Eu3S4 (space group I-43d, no. 220) was studied in r2SCAN meta-GGA, where its current spin polarisation P equals 100 %.